Simulation summary

When PdIrTe3 (#36) is calculated with r2SCAN meta-GGA, the plasma frequency is 3.08 eV, the rms Fermi velocity is 3.55 ×10⁵ m/s, the resistivity times mean free path is 20.4 ×10⁻¹⁶ Ω m², the lowest plasma frequency is 2.79 eV, the highest plasma frequency is 3.53 eV and the resistivity times mean free path along best axis is 17.0 ×10⁻¹⁶ Ω m².
We ran r2SCAN meta-GGA on Sc4NiPt5 (#12) and found that its plasma frequency is 3.51 eV, its rms Fermi velocity is 3.73 ×10⁵ m/s, its resistivity times mean free path is 16.1 ×10⁻¹⁶ Ω m², its lowest plasma frequency is 3.00 eV, its highest plasma frequency is 3.95 eV and its resistivity times mean free path along best axis is 13.0 ×10⁻¹⁶ Ω m².